First-principles data

Formula, Space group, Functional, Refractive index in the long-wavelength limit, ion-clamped dielectric constant, RI at 589 nm, Long-wavelength Δn, Birefringence at a wavelength of 589 nm, Abbe number
monoclinic dialuminum triselenide, Cc, r²SCAN shifted to the HSE06 gap, 2.34, 5.48, 2.46, 0.034, 0.038, 15